{"formula": "Mo2CrSi6", "sg": "C222", "xc": "r2SCAN", "formation energy [eV per atom]": -0.4}
{"formula": "C10H4Br4N2", "sg": "P-1", "xc": "r2SCAN+rVV10", "elastic constant (C11) [GPa]": 23.6, "elastic constant (C12) [GPa]": 8.6, "elastic constant (C13) [GPa]": 3.2, "elastic constant (C22) [GPa]": 18.7, "elastic constant (C23) [GPa]": 4.7, "elastic constant (C33) [GPa]": 20.9}
{"formula": "Ca2Ag4Al5", "sg": "Fmmm", "xc": "r2SCAN", "electrons per atom (filled shells, Ag 4d)": 9.8, "band centre from the Fermi level (filled shells, Ag 4d) [eV]": -5.73, "electrons per atom (filled shells, Al 3p)": 2.7, "band centre from the Fermi level (filled shells, Al 3p) [eV]": -3.06}
{"formula": "AlRuO4", "sg": "P21/c", "case": "evaluated at temperature T = 600 K", "xc": "r2SCAN", "lattice thermal conductivity [W/(m K)]": 11, "isotopically pure lattice thermal conductivity [W/(m K)]": 11, "lattice thermal conductivity in 100 nm grains [W/(m K)]": 8.1, "lattice thermal diffusivity [mm²/s]": 3.0, "isochoric heat capacity [MJ/(m³ K)]": 3.82, "heat capacity weighted anharmonic linewidth percent of frequency": 2.3}
{"formula": "InAsS4", "sg": "I-4", "xc": "r2SCAN+rVV10 with HSE06 band edges", "n type limit below conduction band [eV]": 0.45}
{"formula": "orthorhombic CaHfO3", "sg": "Pnma", "case": "at 600 K", "xc": "r2SCAN", "frequency below which heat is carried (50%) [cm-1]": 66, "frequency below which heat is carried (90%) [cm-1]": 322}
{"formula": "Ba2CuPoO6", "sg": "Fm-3m", "xc": "r2SCAN", "magnetisation [T]": 0.090, "spin polarisation at Fermi level [%]": -69}
{"formula": "HgAs", "sg": "P-3m1", "xc": "r2SCAN+D4", "density [g/cm³]": 8.36}
{"formula": "CdSnAsP", "sg": "R3m", "case": "evaluated at temperature T = 600 K", "xc": "r2SCAN+rVV10", "remark": "metallic, and in good metals electrons carry most of the heat; the lattice part leaves out scattering by electrons, so may be too high", "lattice thermal conductivity (a) [W/(m K)]": 4.7, "lattice thermal conductivity (b) [W/(m K)]": 4.7, "lattice thermal conductivity (c) [W/(m K)]": 2.9}
{"formula": "Nb4VRh5", "sg": "P4/mmm", "case": "under biaxial strain of +0.75% in the (001) plane", "xc": "r2SCAN", "density of states within about 0.2 eV of the Fermi level [states/eV per atom]": 0.886, "mean in-plane stress, positive in tension [GPa]": 2.596}
{"formula": "Ni2O", "sg": "Pn-3m", "case": "double counting: following, bands: r2scan, kelvin: 600", "xc": "r2SCAN+DMFT at 600 K, paramagnetic", "gap of the paramagnet by DMFT [eV]": 0.0, "paramagnet's largest lasting local moment along one axis by DMFT [μB]": 0.25, "largest instantaneous local moment along one axis by DMFT [μB]": 1.00}
{"formula": "VNb3C2P2", "sg": "P3m1", "xc": "BEEF-vdW", "remark": "doubtful: it includes the strain energy of another functional's geometry", "formation energy [eV per atom]": -0.8}
{"formula": "ThNi2Ge2", "sg": "I4/mmm", "xc": "HSE06", "computed band gap [eV]": 0.0}
{"formula": "MgCrSi4O10", "sg": "P4/ncc", "xc": "SevenNet-0 (machine-learned potential)", "volume [Å³ per atom]": 13}
{"formula": "ScNbCo2Bi2", "sg": "Pmn21", "case": "p-type carriers", "xc": "HSE06+SOC", "highest power factor over relaxation time (300 K) [×10¹⁰ W/(m K² s)]": 5.7, "highest power factor over relaxation time (600 K) [×10¹⁰ W/(m K² s)]": 17, "highest power factor over relaxation time (900 K) [×10¹⁰ W/(m K² s)]": 31}
{"formula": "ZrP2O7", "sg": "Pa-3", "case": "(100) face, terminated by O over P, from the bulk band edges", "xc": "r2SCAN", "surface ionization energy [eV]": 9.9}
{"formula": "C2H9N4NaO3S", "sg": "P-1", "xc": "r2SCAN+rVV10", "hole mass (at 8° from [101]) [m_e]": 2.5, "hole mass (at 16° from [10−1]) [m_e]": 18}
{"formula": "YNiSiN", "sg": "P4/nmm", "xc": "r2SCAN", "unscreened plasma energy of free electrons [eV]": 3.63, "least unscreened plasma energy over polarisations [eV]": 2.97, "lowest plasmon [eV]": 16.92, "sunlight absorbed by an opaque piece [%]": 59, "daylight through a 10 nm film [%]": 56, "width of hyperbolic range [eV]": 0.00}
{"formula": "HoBi2O4Br", "sg": "P4/mmm", "xc": "r2SCAN", "remark": "without LO-TO splitting", "highest zone-center phonon [cm⁻¹]": 550}
{"formula": "La3Pt4Si4", "sg": "Immm", "xc": "r2SCAN", "colour CIELAB (L*)": 69, "colour CIELAB (a*)": 8, "colour CIELAB (b*)": 5, "colour CIELAB (C*)": 9}
{"formula": "Sr2GeO2Te2", "sg": "C2/m", "xc": "HSE12", "computed band gap [eV]": 1.5}
{"formula": "ordered Ba0.5Sr0.5Cu2", "sg": "P6/mmm", "xc": "r2SCAN", "density of states within about 0.2 eV of the Fermi level [states/eV per atom]": 0.435, "Drude plasma energy (mean over directions) [eV]": 4.403, "Drude plasma energy (in the basal plane) [eV]": 4.938, "Drude plasma energy (along c) [eV]": 3.066, "resistivity times mean free path, ρλ (mean over directions) [10⁻¹⁶ Ω m²]": 17.20, "resistivity times mean free path, ρλ (in the basal plane) [10⁻¹⁶ Ω m²]": 13.92}
{"formula": "SrN3I", "sg": "P21/m", "xc": "PBEsol", "remark": "doubtful", "electron effective mass [electron masses]": 1.03}
{"formula": "Ia-3 Sc2O3(100) covered by Fm-3m Xe(100)", "xc": "r2SCAN+rVV10 with HSE06 band edges", "valence offset (film less substrate) [eV]": -0.52, "conduction offset (film less substrate) [eV]": 0.76}